Q: What does DFT-r2SCAN give for ZnMn3Cr8S16 (R3m)?
A: The Curie temperature is 64 K, the mean field temperature is 148 K, the Curie Weiss temperature is 38 K, the magnon bandwidth is 46 meV, the spin wave stiffness is 23 meV Å² and the exchange stiffness is 0.35 pJ/m.